{"formula": "HfO₂", "sg": "Pca2₁", "case": "tungsten incorporated on the hafnium sublattice", "xc": "r²SCAN with HSE06 band edges", "remark": "further charges may be stable", "unpaired electrons (charge +2)": 0.00, "unpaired electrons (charge +1)": 1, "unpaired electrons (charge 0)": 2, "unpaired electrons (charge -1)": 3, "unpaired electrons (charge -3)": 1}
{"formula": "CaSe₂O₅", "sg": "Pbca", "case": "lithium incorporated on the calcium sublattice", "xc": "r²SCAN with HSE06 band edges", "unpaired electrons (charge +2)": 1, "unpaired electrons (charge +1)": 0.00, "unpaired electrons (charge 0)": 1, "unpaired electrons (charge -1)": 0.00}
{"formula": "C₇H₇LiO₄", "sg": "P2₁/c", "case": "chlorine incorporated on the oxygen sublattice, reduced coordinates (0.07, 0.14, 0.79), position 4e", "xc": "r²SCAN+rVV10 with HSE06 band edges", "remark": "further charges may be stable", "unpaired electrons (charge +1)": 0.00, "unpaired electrons (charge 0)": 1}
{"formula": "BaAl₂Ge₂O₈ feldspar", "case": "aluminum-on-germanium antisite, Wyck. 8f, x/a = 0.14, y/b = 0.07, z/c = 0.89", "xc": "r²SCAN with HSE06 band edges", "remark": "further charges may be stable", "unpaired electrons (charge 0)": 1, "unpaired electrons (charge -1)": 0.00}
{"formula": "MgCd₂ZnTe₄", "sg": "I4̄", "case": "cadmium monovacancy, Wyckoff site 2c, atomic coordinates 0, 0.5, 0.25", "xc": "r²SCAN+rVV10 with HSE06 band edges", "remark": "further charges may be stable", "unpaired electrons (charge +2)": 0.00, "unpaired electrons (charge -1)": 1, "unpaired electrons (charge -2)": 0.00}
{"formula": "Sr₂Ge₂Se₅", "sg": "P2₁/c", "case": "germanium monovacancy, reduced coordinates (0.49, 0.02, 0.69), position 4e", "xc": "r²SCAN+rVV10 with HSE06 band edges", "remark": "further charges may be stable", "unpaired electrons (charge +2)": 0.00, "unpaired electrons (charge 0)": 0.00, "unpaired electrons (charge -1)": 1, "unpaired electrons (charge -2)": 0.00}
{"formula": "CaGa₂Se₄", "sg": "I422", "case": "nickel incorporated on the gallium sublattice", "xc": "r²SCAN+rVV10 with HSE06 band edges", "unpaired electrons (charge -1)": 2, "unpaired electrons (charge -2)": 1}
{"formula": "kieserite (MgSO₄·H₂O)", "case": "copper incorporated on the magnesium sublattice", "xc": "r²SCAN with HSE06 band edges", "unpaired electrons (charge +1)": 2, "unpaired electrons (charge 0)": 1, "unpaired electrons (charge -1)": 0.00}
{"formula": "AlVO₄", "sg": "C2/m", "case": "nitrogen incorporated on the oxygen sublattice, Wyckoff position 4i (0.14, 0, 0.01)", "xc": "r²SCAN with HSE06 band edges", "remark": "further charges may be stable", "unpaired electrons (charge +3)": 0.00, "unpaired electrons (charge +2)": 1, "unpaired electrons (charge -1)": 0.00}
{"formula": "monoclinic ZnWO₄", "case": "zinc monovacancy", "xc": "r²SCAN with HSE06 band edges", "unpaired electrons (charge +3)": 1, "unpaired electrons (charge +2)": 2, "unpaired electrons (charge -2)": 0.00}
{"formula": "Cs₃Y(PO₄)₂", "sg": "P2₁", "case": "magnesium incorporated on the yttrium sublattice, Wyckoff position 2a (0.34, 0.79, 0.34)", "xc": "r²SCAN with HSE06 band edges", "remark": "further charges may be stable", "unpaired electrons (charge 0)": 1, "unpaired electrons (charge -1)": 0.00}
{"formula": "Mg2NbN3", "sg": "C2/c", "case": "S on N's site, site 4e at 0 0.1 0.25", "xc": "r²SCAN with HSE06 band edges", "remark": "further charges may be stable", "unpaired electrons (charge +1)": 0.00, "unpaired electrons (charge 0)": 1}
{"formula": "InGa₇N₈", "sg": "Cm", "case": "magnesium incorporated on the gallium sublattice, Wyckoff position 2a (0.09, 0, 0.67)", "xc": "r²SCAN with HSE06 band edges", "remark": "further charges may be stable", "unpaired electrons (charge 0)": 1, "unpaired electrons (charge -1)": 0.00}
{"formula": "RhSbSe", "sg": "P2₁3", "case": "antimony monovacancy", "xc": "r²SCAN with HSE06 band edges", "unpaired electrons (charge +1)": 0.00, "unpaired electrons (charge 0)": 1}
{"formula": "Ba2MgSi2O7", "sg": "C2/c", "case": "Ba vacancy", "xc": "r²SCAN with HSE06 band edges", "remark": "further charges may be stable", "unpaired electrons (charge 0)": 0.00, "unpaired electrons (charge -1)": 1, "unpaired electrons (charge -2)": 0.00}
{"formula": "MgCd₄Te₅", "sg": "I4̄m2", "case": "magnesium monovacancy", "xc": "r²SCAN+rVV10 with HSE06 band edges", "remark": "further charges may be stable", "unpaired electrons (charge +2)": 0.00, "unpaired electrons (charge 0)": 0.00, "unpaired electrons (charge -1)": 1, "unpaired electrons (charge -2)": 0.00}